Simulation summary

NbSe2 (niobium diselenide), 2D form, bilayer, 180° twist, Se on top of Se by SCAN -> D(E) averaged from about 0.2 eV below to about 0.2 eV above E_F 0.857 states/eV per atom
WSSe (space group R3m, #160), 2D form, number of layers: 3 by LDA -> cleavage energy 0.25 J/m²